Calculated properties

crystal  symmetry  functional  result
GaAlAs2  Pmn2_1, No. 31  DFT-PBEsol  volume of the conventional unit cell 182.6 Å³; number of formula units Z 2
Bi2Sn3Sb6  R3m, No. 160  DFT-PBEsol  volume of the conventional unit cell (hexagonal axes, 33 atoms) 983.1 Å³
Rb2SiSb2  Ibam, No. 72  r²SCANh  volume of the conventional unit cell 786.8 Å³; number of formula units Z 4; volume per atom 39.34 Å³
MgLa2  P4/mmm  PET-OMat-S (machine-learned potential)  volume of the conventional unit cell (Z = 2) 201.0 Å³
Mg2CdWO6  Imm2, No. 44  DFT-PBEsol  volume of the conventional unit cell 297.5 Å³; number of atoms in the cell 20
InIr3Te5  P2/m, No. 10  DFT (r2SCAN)  volume of the conventional unit cell (Z = 2) 424.8 Å³
Ta2TiSi3C6  P3m1, No. 156  DFT (r2SCAN)  volume of the conventional unit cell (12 atoms) 144.7 Å³
Pb3BeN2O  P4/mmm  MACE-MPA-0 (machine-learned potential)  volume of the conventional unit cell 121.4 Å³; number of formula units Z 1